Q: What does r2SCAN meta-GGA give for Sc6AgC3 [P21/m]?
A: The elastic constant C11 is 157 GPa, the elastic constant C12 is 72.7 GPa, the elastic constant C13 is 61.5 GPa, the elastic constant C22 is 198 GPa, the elastic constant C23 is 50.6 GPa and the elastic constant C33 is 169 GPa.

Q: What does r2SCAN+rVV10 give for the Ca5Ga2Sb6(010) surface [Pbam] (outermost layer Sb, subsurface Ga, from the bulk band edges)?
A: The E_vac − E_VBM is 3.60 eV.

Q: What does r2SCAN+rVV10 give for C26H24Cl2N8NiO10S2 [P-1]?
A: The Bader partial charge averaged over Cl sites is 3.29 e.

Q: What does r2SCAN meta-GGA give for PtAl2 [Pnma]?
A: The electronic DOS at the Fermi energy is 0.27 per eV per atom.

Q: What does r2SCAN meta-GGA give for Cl on O's site next to Si on Zr's site in monoclinic ZrO2 [P21/c]?
A: The complex binding energy ((Cl_O–Si_Zr)[+] from Cl_O[+] + Si_Zr[0], isolated defects minus complex) is 1.49 eV.

Q: What does r2SCAN meta-GGA give for Ni at infinite dilution in Sr2Cr3As2O2 [I4/mmm] (remark: it replaces Cr)?
A: The enthalpy of solution at saturation is 0.09 eV, the ΔV is -3.5 Å³ per solute atom and the impurity moment μ_imp is 0.4 Bohr magnetons.

Task: estimate the r2SCAN+rVV10 shifted to the HSE06 gap result for CsLiPu2Se4 [Cmcm].
Answer: long-wavelength refractive index 2.43, high-frequency dielectric constant 5.88, RI at 589 nm 2.49, long-wavelength Δn 0.130, birefringence at a wavelength of 589 nm 0.089 and direct-transition absorption onset at α = 1 × 10⁴ cm⁻¹ 1.81 eV

Task: estimate the HSE06 hybrid DFT result for VFe2Al [P4/mmm].
Answer: average volume per atom 11.3 Å³ per atom

Task: estimate the r2SCAN meta-GGA result for Na2AgF4 [P21/c].
Answer: zz component of the Na electric-field-gradient tensor in its principal axis system 0.53 ×10²¹ V/m², Na quadrupolar asymmetry parameter ηQ 0.91, magnitude of the Na quadrupole coupling constant 1.34 MHz, maximum sodium nuclear quadrupole resonance (NQR) frequency 0.758 MHz, zz component of the Ag electric-field-gradient tensor in its principal axis system -7.08 ×10²¹ V/m² and Ag quadrupolar asymmetry parameter ηQ 0.17

Q: What does r2SCAN meta-GGA give for Sr3GaAlGe2 [Imm2]?
A: The germanium 4s occupation number per atom is 1.5, the occupied Ge 4s band center relative to the Fermi level is -8.41 eV, the germanium 4p occupation number per atom is 3.7 and the occupied Ge 4p band center relative to the Fermi level is -2.09 eV.

Q: What does r2SCAN+rVV10 give for TiMoTe3F [P3m1]?
A: The average second-order on-site IFC of Ti atoms is 127 N/m, the average second-order on-site IFC of Mo atoms is 284 N/m, the average second-order on-site IFC of Te atoms is 156 N/m and the average second-order on-site IFC of F atoms is 50 N/m.

Task: estimate the r2SCAN+rVV10 shifted to the HSE06 gap result for ScPaBr6 [C2/m].
Answer: long-wavelength refractive index 2.61, high-frequency dielectric constant 6.83, RI at 589 nm 1.49, long-wavelength Δn 1.568, birefringence at a wavelength of 589 nm 1.357 and direct-transition absorption onset at α = 1 × 10⁴ cm⁻¹ 1.11 eV

Task: estimate the r2SCAN with HSE06 band edges result for interstitial V in V2Te2O9 [P21/c] (remark: further charges may be stable).
Answer: number of singly occupied orbitals in the +5 charge state 0.00, number of singly occupied orbitals in the +4 charge state 1 and number of singly occupied orbitals in the +1 charge state 2

Q: What does r2SCAN with HSE06 band edges give for interstitial Cu in MgCN2 [R-3m]?
A: The (+/-) level relative to the valence band maximum is 3.56 eV and the (+/-) level's depth below the conduction band minimum is 1.52 eV.

Task: estimate the r2SCAN meta-GGA result for Ti2NbRh3 [P4/mmm].
Answer: plasma energy ħω_p 4.36 eV, Fermi velocity vF (rms) 3.18 ×10⁵ m/s, electrical resistivity times electron MFP 9.66 ×10⁻¹⁶ Ω m², plasma frequency along the direction where it is lowest 3.24 eV, maximum plasma frequency 4.83 eV and figure of merit ρλ along the optimal transport axis 8.38 ×10⁻¹⁶ Ω m²

Task: estimate the r2SCAN shifted to the HSE06 gap result for TiV2Se4 [Fdd2].
Answer: long-wavelength refractive index 3.71, high-frequency dielectric constant 13.8, RI at 589 nm 3.45, long-wavelength Δn 0.454, birefringence at a wavelength of 589 nm 0.566 and direct-transition absorption onset at α = 1 × 10⁴ cm⁻¹ 1.41 eV

Q: What does r2SCAN shifted to the HSE06 gap give for Y3RuO7 [Amm2]?
A: The theoretical absorption onset energy minus bandgap is 0.25 eV, the direct-transition absorption onset at α = 10 × 10⁴ cm⁻¹ is 3.01 eV, the direct absorption coefficient at 589 nm is 0.00 per μm and the η_max of an ideal 0.5 μm thick solar cell (direct transitions only) is 10.2 %.

Q: What does HSE06 hybrid DFT give for Gd2Cu2GeSn [P-6m2]?
A: The lowest optical-branch frequency at the BZ center (negative for an imaginary mode) is -59.28 cm⁻¹.

Q: What does r2SCAN+rVV10 give for La3GaP [C2/m]?
A: The heat of formation is -0.94 eV per atom.

Task: estimate the r2SCAN meta-GGA result for AuInTe2 [P1] (biaxial ε∥ = +0.8%, (001) plane).
Answer: theoretical band gap 1.15 eV

Task: estimate the r2SCAN with spin–orbit coupling result for hole-type charge carriers in SrBi6O4(PO4)4 [P-1] (remark: The holes are so heavy that they may hop rather than move in bands, which the calculation assumes).
Answer: Seebeck coefficient (1e+18 cm⁻³ doping, 600 K) 779 uV/K, Seebeck coefficient (1e+19 cm⁻³ doping, 600 K) 581 uV/K, Seebeck coefficient (1e+20 cm⁻³ doping, 600 K) 382 uV/K and Seebeck coefficient (1e+21 cm⁻³ doping, 600 K) 184 uV/K

Task: estimate the r2SCAN meta-GGA result for Gd(SO4)(OH) [P21/c].
Answer: elastic constant C46 17.1 GPa

Task: estimate the r2SCAN meta-GGA result for Ba5Mg4Ga4 [I4/m].
Answer: average volume per atom 31.9 Å³ per atom

Q: What does GGA-PBEsol give for MgZn3O4 [P-43m] (under 4 GPa) (remark: without LO-TO splitting)?
A: The highest phonon wavenumber at q = 0 (without LO–TO splitting) is 551 cm⁻¹.